Calculated properties

Within a thermal average over PBEsol's bands (fitted to HSE06's), cubic Cs2KSb (F-43m) (carriers: electrons) is found to have an electron effective mass for conductivity calculations of 0.19 m_0.
rhombohedral Au3K3Sb2 (R-3m) (carriers: electrons) was studied in a thermal average over PBEsol's bands (fitted to HSE06's, with spin-orbit coupling), where its electron effective mass for conductivity calculations equals 0.23 m_0.